Computed values

When Cu14ZnAl (space group Amm2) is calculated with DFT-r2SCAN, the hull distance is 24 meV per atom, the cohesive energy per atom is 3.77 eV per atom, the Fermi-level density of states is 0.31 per eV per atom, the γ_band is 11.5 mJ/(mol K²) and the theoretical density is 8.68 g/cc.